DFT results

Y5AuZn4 [P4/mmm, No. 123]; r2SCAN meta-GGA; L*: 75; CIELAB a* (+ red, − green): 0.00; CIELAB b*: 1; CIELAB chroma C*: 2
AlSnSbO6 [P-31c, No. 163], nitrogen-on-oxygen substitution; r2SCAN with HSE06 band edges (remark: further charges may be stable); no-phonon line energy for hole trapping by the defect in charge state -1: 3.03 eV; structural relaxation energy after a defect of charge -1 captures a hole: 1.04 eV; mean phonon energy ħω for hole capture at q = -1: 61 meV; S (Huang–Rhys, lower bound) for h⁺ capture at q = -1: 17.0; classical barrier height Eb for nonradiative h⁺ capture at q = -1: 0.96 eV; PL peak position for radiative hole capture by the -1 charge state: 2.00 eV
C15H12N2O4 [P-1, No. 2]; r2SCAN+rVV10 shifted to the HSE06 gap; n (λ = 589 nm, E at 39° to c): 1.66; n (λ = 589 nm, E at 47° to a): 1.90; refractive index at 589 nm in a direction 33° from the b axis: 2.03
CaLa2Ru6P6 [Immm, No. 71]; r2SCAN meta-GGA; P 3p orbital occupancy per atom: 3.4; centroid of the occupied P 3p PDOS (EF = 0): -4.84 eV
ZrTiRu [Imma, No. 74]; r2SCAN meta-GGA; rigidity modulus: 47.0 GPa; Young modulus: 129 GPa; Poisson's ratio ν: 0.37; density: 7.62 g/cm^3; B: 163 GPa; universal anisotropy index (5G_V/GR + KV/KR − 6): 1.1
SrHg2O2Cl2 [P21/c, No. 14], missing oxygen atom, site 4e at 0.15 0.68 0.73, in equilibrium with the phases into which the crystal would decompose; r2SCAN with HSE06 band edges (remark: further charges may be stable); E_form at the VBM (q = +2): -1.95 eV; E_form at the VBM (q = +1): -0.16 eV; E_form at the VBM (q = 0): 0.70 eV
Sb in place of Si at the interface of Ti5Si3(0001) on Si(111), 1.95×10¹⁴ per cm²; r2SCAN meta-GGA (remark: the contact is strongly strained; a lone dopant may differ; an idealized interface; this method failed its lab check); energy on the substitutional site in the interior of Si relative to the main interface site: 1.08 eV; energy at the substitutional site in the sixth Si atomic layer relative to the main interface site: 0.89 eV; solute energy relative to the main interface site (Si site, third atomic layer on the Si side): 0.38 eV; energy for Si-site substitution in the second atomic layer of Si with respect to the main interfacial site: 0.00 eV; substitutional impurity energy in the first atomic plane of silicon, referenced to the principal interfacial site: 0.20 eV; E(interstitial in Ti5Si3 bulk) − E(main interface site): 0.40 eV
cubic Xe(111)/orthorhombic Y3TaO7(110) heterointerface; r2SCAN+rVV10 with HSE06 band edges; Ev(Xe) - Ev(Y3TaO7): -1.27 eV; Ec(Xe) - Ec(Y3TaO7): 0.633 eV
Cd5Hg2S6Se [Imm2, No. 44]; Stillinger-Weber (force field); bulk modulus B: 61 GPa
sodium ferrate (Na2FeO4) [Cmcm, No. 63]; r2SCAN+U shifted to the HSE06 gap; refractive index n (λ → ∞): 1.98; optical permittivity ε_opt: 3.92; index of refraction at 589 nm: 2.09; optical anisotropy Δn in the long-wavelength limit: 0.024; birefringence Δn at 589 nm: 0.030; Abbe number Vd: 11
tiemannite (mercuric selenide); r2SCAN with spin–orbit coupling (remark: The undoped crystal's own electrons and holes change the coefficient by 10 μV/K or more up to 10¹⁹ per cm³ at 300 K, up to 10²⁰ at 600 K and up to 10²⁰ at 900 K, and the second set's often at heavier doping and lower temperature too. Those values, of which some even have their sign reversed, hang on the overlap, and on giving electrons and holes the same relaxation time. r2SCAN can close a real gap. HSE06 gives these bands no gap); thermopower S (undoped, T = 300 K): -51 uV/K; thermopower S (undoped, T = 600 K): -44 uV/K; thermopower S (undoped, T = 900 K): -34 uV/K
silver zinc phosphate (AgZnPO4) [I-4, No. 82], -0.8% biaxial strain in the (001) plane; PBEsol+U; wavenumber of the lowest-lying optical phonon at the Brillouin zone centre (negative if imaginary): 72.57 cm^-1; mean electronic dielectric constant ε∞: 3.154; n_avg (long-wavelength limit, mean over directions): 1.776; birefringence (ne − no): -0.004
La2MgTe4 [I-42d]; r2SCAN+rVV10; mh (∥ ab): 0.52 m₀; effective hole mass along the crystallographic c axis: 2.5 m₀
Hf2TiNi2Pd2As4 [Pm, No. 6]; r2SCAN meta-GGA; Hf 5d orbital occupancy per atom: 3.1; centroid of the occupied Hf 5d PDOS (EF = 0): -3.26 eV; Ti 3d orbital occupancy per atom: 3.0; centroid of the occupied Ti 3d PDOS (EF = 0): -2.30 eV; Ni 3d orbital occupancy per atom: 8.9; centroid of the occupied Ni 3d PDOS (EF = 0): -2.04 eV
Sc2ZnN [P4/nmm, No. 129]; r2SCAN meta-GGA; bulk modulus B: 113 GPa
tetragonal SnF4(001)/fluorite-type HgF2(100) heterointerface; r2SCAN+rVV10 with HSE06 band edges; Ev(SnF4) - Ev(HgF2): -2.76 eV; Ec(SnF4) - Ec(HgF2): 0.302 eV